When Gd4Hf3O12 (space group P-1) is calculated with DFT-r2SCAN, the Gd-projected spin moment magnitude from a calculation with spin-orbit coupling is 6.81 Bohr magnetons.
When Nb3SeIBr3Cl3 (space group P3m1) is calculated with r2SCAN+rVV10, the calculated band gap Eg is 0.96 eV.
When Y2ScIn2 intermetallic (space group P4/mbm, No. 127) is calculated with DFT-r2SCAN, the 4d orbital population per Y atom (occupied states) is 2.0, the yttrium 4d band centre (filled states only, Fermi level at zero) is -1.26 eV, the 3d orbital population per Sc atom (occupied states) is 1.5, the scandium 3d band centre (filled states only, Fermi level at zero) is -0.85 eV, the 5s orbital population per In atom (occupied states) is 1.2 and the indium 5s band centre (filled states only, Fermi level at zero) is -5.57 eV.
We ran DFT-r2SCAN on SrIn2Sn6 (space group Cmmm) and found that its 5p orbital population per Sn atom (occupied states) is 2.6 and its tin 5p band centre (filled states only, Fermi level at zero) is -2.83 eV.
When Al2Cu3 intermetallic (space group R-3m, No. 166) is calculated with r2SCAN+rVV10, the calculated band gap Eg is 0.00 eV. In the lab, Al2Cu3 (δ) shows a band gap of 0 eV (metallic, no gap).
When Ba6Os2ON6 (space group R-3, No. 148) is calculated with DFT-r2SCAN, the phonon free energy at 50 K is 40 meV/atom, the phonon free energy at 100 K is 35 meV/atom, the phonon free energy at 200 K is 14 meV/atom, the phonon free energy at 298 K is -17 meV/atom, the phonon free energy at 600 K is -153 meV/atom and the phonon free energy at 1000 K is -390 meV/atom.
We ran DFT-PBEsol on Na2MgH4 (space group I4/mmm) (remark: doubtful) and found that its CBM effective mass is 0.57 m_0.
We ran DFT-HSE06 on the (100) Bi2S6O21 surface (space group P-1, No. 2) (2 O (out of SO2) termination above O (out of SO), O, S (out of SO), S (out of SO2) and 2 O, from the bulk band edges) and found that its conduction band minimum below the vacuum level is 3.69 eV.
We ran DFT-HSE06 on C14H14N4O4 (space group P-1, No. 2) and found that its calculated minimum vertical gap between the valence and conduction bands is 3.18 eV and its calculated band-gap energy (incl. SOC) is 3.14 eV.
When FeMnNi intermetallic (space group I4mm, No. 107) is calculated with DFT-PBEsol (remark: doubtful), the lowest zone-centre optic mode frequency (negative when imaginary) is 191.7 cm⁻¹.
We ran DFT-r2SCAN on SrVHTeO6 (space group P21/c) (at 300 K) and found that its percentage ratio of third-order to harmonic forces under classical thermal sampling is 16.
When C18H30N8NiO10 (space group P-1, No. 2) is calculated with r2SCAN+rVV10, the ΔEf is -0.43 eV per atom.
When LaLuCo2Si2 (lanthanum lutetium cobalt silicide) (space group Imma, No. 74) (-2.4% uniaxial strain parallel to [100]) is calculated with DFT-PBEsol, the lowest zone-centre optic mode frequency (negative when imaginary) is 88.34 cm⁻¹.
We ran DFT-r2SCAN on Ta3MnB3 (space group Cmcm) and found that its calculated band gap Eg is 0.00 eV.
We ran PET-OMat-S (machine-learned potential) on MnFe8Pt2Ni intermetallic (space group Pmm2, No. 25) and found that its ΔEf is -0.04 eV per atom.
We ran r2SCAN with HSE06 band edges on Sb at the Sn position in Cu6SnWS8 (copper tin tungsten sulfide) (space group F-43m, No. 216) and found that its zero-phonon line energy E_ZPL for capture of a hole by the defect with charge 0 is 0.98 eV, its Franck-Condon shift dFC for capture of a hole by a center of charge 0 is 0.24 eV, its mean phonon energy Eph for capture of a hole by the 0 charge state is 30 meV, its lower limit of the Huang-Rhys parameter for hole capture at q = 0 is 7.9, its classical barrier ΔEb for non-radiative hole capture in the 0 charge state is 0.59 eV and its luminescence peak if a centre of charge 0 captures a hole radiatively is 0.75 eV.